Ga₂NiSe₄ (I4̄2m) was studied in DFT-PBE, where its cell volume equals 341.1 Å³ and its number of atoms in the cell equals 14.
TiHf₅Si₄ (P4/m) was studied in PET-MAD-S 1.6 (machine-learned potential), where its volume of the unit cell equals 175.2 Å³ and its number of formula units Z equals 1.
AlInAsSb (P4̄m2) was studied in PBEsol+D3(BJ), where its cell volume V (8 atoms) equals 224.7 Å³.
Bi2I4O13 (P212121) was studied in vdW-DF3-opt2, where its unit cell volume (76 atoms) equals 1176 Å³ and its volume per atom equals 15.48 Å³.